## tetragonal Zn2GaPN4 in I-42m, no. 121
r²SCANh results
cell volume per atom: 10.5 Å³ per atom

## rhombohedral indium fluoride (InF3) in R-3c, no. 167
HSE06@PBE results
computed Eg: 6.30 eV
measured: band gap 8.2 eV

## rhombohedral ZnSiN2 in R-3m, no. 166
PET-OMAD-S (machine-learned potential) results
lowest zone-center optical phonon frequency (negative if imaginary): 93.69 cm^-1

## orthorhombic manganese platinum oxide (MnPtO4) in Fdd2, no. 43
r2SCAN results
decomposition energy (negative if stable): 15 meV atom⁻¹